Calculated properties

1. β-LiAsSe2, point defect As(Se), site 4a at 0.26 0.29 0.28, in the growth that favours it most: r2SCAN with HSE06 band edges energy of formation for net charge +3 with the electron chemical potential at the VBM 0.99 eV, energy of formation for net charge +2 with the electron chemical potential at the VBM 1.13 eV, energy of formation for net charge +1 with the electron chemical potential at the VBM 1.03 eV, energy of formation for net charge -1 with the electron chemical potential at the VBM 1.41 eV
2. KLiY2Cl8 in P2/m: r2SCAN+rVV10 DOS effective mass m_d* of the conduction band 4.2 m0, effective density of states for electrons at T = 300 K 2.2e+20 cm⁻³, CB1–CB2 separation 0.51 eV, m_h 6.9 m0, density of states effective mass of holes 12 m0, 300 K effective density of valence-band states N_V 1.1e+21 cm⁻³